Task: estimate the DFT-r2SCAN result for Al2TeO6 (P42/mnm) (at 300 K).
Answer: frequency below which heat is carried (50%) 111 cm-1 and frequency below which heat is carried (90%) 321 cm-1

Task: estimate the PET-OMat-S (machine-learned potential) result for MgYPt4 (F-43m).
Answer: formation energy -0.93 eV per atom